zinc oxalate (#14)
functional: r2SCAN+rVV10
cell volume (Z = 2): 140.6 Å³
volume per atom: 10.04 Å³

Sr7Ni (#15)
functional: r2SCAN
cell volume: 1588 Å³
number of atoms in the cell: 32

Fe2CoPt5 (Pbam)
functional: r2SCAN
cell volume: 226.9 Å³
number of atoms in the cell: 16

Li6Tc3N6HF2 (P63/mmc)
functional: HSE06
cell volume: 306.7 Å³
number of atoms in the cell: 36
volume per atom: 8.520 Å³

ScNiAs (P-62m)
functional: r2SCAN+rVV10
cell volume: 135.3 Å³
number of formula units Z: 3
volume per atom: 15.03 Å³

CSi11 (#8)
functional: GFN1-xTB (tight binding)
cell volume (24 atoms): 477.3 Å³

HgC2H6 (#58)
functional: r2SCAN+D4
cell volume (18 atoms): 196.2 Å³

P2TeS2 (#12)
functional: r2SCAN+rVV10
cell volume: 463.4 Å³
number of atoms in the cell: 20

PrSCl (#129)
functional: MACE-MPA-0+D3(BJ) (machine-learned potential)
cell volume: 135.5 Å³
number of atoms in the cell: 6
volume per atom: 22.58 Å³

Ru6Ga5P (#71)
functional: PET-OMat-S (machine-learned potential)
cell volume: 327.5 Å³
number of atoms in the cell: 24
volume per atom: 13.64 Å³

NiCo3 (#221)
functional: MACE-MPA-0 (machine-learned potential)
cell volume (Z = 1): 43.78 Å³

SrScAs (#129)
functional: r2SCAN+D3(BJ)-ATM
cell volume: 173.6 Å³
number of atoms in the cell: 6
volume per atom: 28.94 Å³

aluminium sulfide (#9)
functional: PBE+D3(BJ)
cell volume: 414.3 Å³
number of atoms in the cell: 20
volume per atom: 20.72 Å³

Ba2Co4O7 (#44)
functional: r2SCAN+U
cell volume (26 atoms): 402.2 Å³

Ni3CoTe8 (#166)
functional: r2SCAN
cell volume (hexagonal axes): 900.7 Å³
number of formula units Z: 3

ordered Hf0.5Ti0.5O2 (#13)
functional: r2SCAN
cell volume (12 atoms): 132.8 Å³